Within r²SCAN, Cs6AgAuSe2 [P-6m2, no. 187] is found to have a hole effective mass (harmonic mean over directions) of 2.917 mₑ.